{"compound": "C6H12N2NiO6", "space_group": "P21", "system": "(001) surface, ending in H over OH2 (out of CONH3), C (out of CH), COH, H (out of CH), CNH (out of CONH3) and O", "method": "r2SCAN+U+rVV10", "Δz of surface H (positive away from the slab center) [Å]": -3.81}
{"compound": "Ga2SnO4 (100) surface", "space_group": "Ama2, #40", "system": "outermost layer half a layer of SnO, subsurface O", "method": "r²SCAN", "Δz of surface Sn (positive away from the slab center) [Å]": -0.21, "Δz of surface O (positive away from the slab center) [Å]": 0.05}